Calculated properties

galenobismutite (PbBi₂S₄) was studied in r2SCAN+rVV10, where its bulk over shear modulus equals 1.49, its longitudinal sound speed equals 2.98 km/s, its transverse sound speed equals 1.77 km/s, its mean sound speed equals 1.96 km/s, its Debye temperature equals 200 K and its minimum lattice thermal conductivity equals 0.42 W/(m K).
DyScSb (P4/nmm) was studied in r2SCAN+rVV10 (remark: metallic, and in good metals electrons carry most of the heat), where its bulk over shear modulus equals 1.60, its longitudinal sound speed equals 4.42 km/s, its transverse sound speed equals 2.58 km/s, its mean sound speed equals 2.86 km/s, its Debye temperature equals 291 K and its minimum lattice thermal conductivity equals 0.62 W/(m K).